DFT results

| Crystal | Space group | Functional | Remark | Result |
|---|---|---|---|---|
| O6Pb2ScTa | P4/mmm, no. 123 | MACE-MPA-0 (machine-learned potential) | - | cell volume V 138.5 Å³; number of atoms in the cell 10 |
| tetragonal rutile O2V | - | DFT-PBE | - | cell volume V (6 atoms) 59.55 Å³ |
| MgSr5 | P-6m2, no. 187 | hybrid DFT (HSE06) | - | cell volume V (Z = 1) 313.4 Å³ |
| Cd2InN | R-3m, no. 166 | HSE03 | - | cell volume V (hexagonal axes, Z = 3) 229.3 Å³; volume per atom 19.11 Å³ |
| AlCu2GaO4 | R-3m, no. 166 | hybrid DFT (HSE06) | - | cell volume V (hexagonal axes) 251.3 Å³; number of atoms in the cell 24; volume per atom 10.47 Å³ |
| CuGaTi6 | P3m1, no. 156 | DFT (r2SCAN) | - | cell volume V 387.4 Å³; number of formula units Z 3; volume per atom 16.14 Å³ |
| O6PdSb2Sr | R3, no. 146 | DFT (r2SCAN) | doubtful: two programs disagree under PBEsol | cell volume V (hexagonal axes, 30 atoms) 455.4 Å³ |
| Al3As3InSb | R3m, no. 160 | DFT-PBEsol | - | cell volume V (hexagonal axes, 24 atoms) 618.4 Å³; volume per atom 25.77 Å³ |
| InRu3V2 | P4/mmm, no. 123 | DFT (r2SCAN) | - | cell volume V 86.82 Å³; number of formula units Z 1 |
| As7Co9Hf5 | Amm2, no. 38 | DFT-PBE | - | cell volume V (42 atoms) 604.4 Å³ |
| stibnite (S3Sb2) | - | r²SCAN+D4 | - | cell volume V (Z = 4) 498.6 Å³ |
| Cu2GeSeTe2 | Cmc21, no. 36 | DFT (r2SCAN) | - | cell volume V 600.7 Å³; number of formula units Z 4 |
| Ni2SeTaTe | Pnma, no. 62 | r²SCAN+rVV10 | - | cell volume V 369.8 Å³; number of atoms in the cell 20 |
| ZnF2·2H2O | C2/m | r²SCAN+rVV10 | - | cell volume V 144.9 Å³; number of formula units Z 2 |
| CdHgY2 | P4/mmm, no. 123 | DFT-PBEsol | - | cell volume V 99.31 Å³; number of formula units Z 1 |
| O7Sr2Ta2 | C2/m, no. 12 | DFT-PBEsol | - | cell volume V 389.6 Å³; number of atoms in the cell 22 |
| MoWS4 | P-6m2 | PBE+D3(BJ) | - | cell volume V 104.0 Å³; number of atoms in the cell 6 |
| HfTa4 | C2/m, no. 12 | vdW-DF3-opt2 | - | cell volume V 185.5 Å³; number of formula units Z 2 |
| Cd5ZnS5Se | P3m1 | Stillinger-Weber (force field) | - | cell volume V (Z = 1) 293.9 Å³; volume per atom 24.49 Å³ |
| AgPtSe2 | C2/m, no. 12 | r²SCAN+rVV10 | - | cell volume V (16 atoms) 324.5 Å³ |
| Cd2Mg4SeTe5 | P1, no. 1 | DFT-PBEsol | - | cell volume V 389.0 Å³; number of atoms in the cell 12 |
| HfNb3Ge4Sb3Te | P4mm | DFT (r2SCAN) | - | cell volume V 236.4 Å³; number of formula units Z 1; volume per atom 19.70 Å³ |
| AuCu3-type YSn3 | Pm-3m | DFT (r2SCAN) | - | cell volume V (Z = 1) 103.6 Å³; volume per atom 25.89 Å³ |
| GeSi | Pmma, no. 51 | PET-OMat-S (machine-learned potential) | - | cell volume V 87.79 Å³; number of atoms in the cell 4 |
| GaAlNAs | P2221 | DFT (LDA) | - | cell volume V (8 atoms) 125.4 Å³ |
| Au2Sn | Fm-3m, no. 225 | DFT-PBEsol | - | cell volume V 260.9 Å³; number of atoms in the cell 12 |
| Ca2ZrTiO6 | Fm-3m | LAK | - | cell volume V 515.1 Å³; number of formula units Z 4 |
| Ca3Fe2O12Si3 garnet | - | r²SCAN+U, at 300 K with vibrations | - | cell volume V (160 atoms) 1779 Å³ |
| NiRhTa | C2, no. 5 | DFT-PBEsol | - | cell volume V 83.33 Å³; number of atoms in the cell 6 |
| SnTa2W | Ama2, no. 40 | DFT (r2SCAN) | - | cell volume V 285.7 Å³; number of formula units Z 4 |
| GePd4 | P4/nbm, no. 125 | r²SCAN+SOC | - | cell volume V 156.6 Å³; number of atoms in the cell 10 |
| LiVF3 | R32 | r²SCAN+rVV10 | - | cell volume V (hexagonal axes) 313.2 Å³; number of formula units Z 6; volume per atom 10.44 Å³ |